DFT results

With DFT-r2SCAN, we obtain for Al3Au4La2Si (space group P-4m2) an unscreened intraband plasma energy of 4.78 eV, a lowest principal unscreened plasma frequency of 3.36 eV, a lowest volume plasmon energy Ep of 12.78 eV, an opaque-surface solar absorptance α_sol of 41 %, a visible light transmittance of a 10 nm film of 25 % and a hyperbolic bandwidth of 0.00 eV. With DFT-HSE06, we obtain for Sn2Zn3Rb2S8 (space group C222) a theoretical E_gap of 2.42 eV. Calculations on ZrBa6S8 (space group Fm-3m) (evaluated at temperature T = 300 K) with r2SCAN+rVV10 yield a phonon frequency below which 50% of the heat is carried of 29 cm-1 and a phonon frequency below which 90% of the heat is carried of 84 cm-1. With DFT-r2SCAN, we obtain for Ti3Sb (space group I4/mcm) an orbital-resolved DOS at EF for Ti 3d (eV⁻¹ per Ti atom) of 0.87, an orbital-resolved DOS at EF for Sb 5s (eV⁻¹ per Sb atom) of 0.007 and an orbital-resolved DOS at EF for Sb 5p (eV⁻¹ per Sb atom) of 0.065.